Formula, Symmetry, Method, Colour CIELAB (L*), Colour CIELAB (a*), Colour CIELAB (b*), Colour CIELAB (C*)
Ba3CdTe2O9, "P-3m1, #164", r2SCAN, 36, 3, -3, 4